First-principles data

Al2 Mg1 S2 Se2 [R-3m] by r2SCAN+rVV10 => density 3.62 g/cm³, cohesive energy 4.15 eV/atom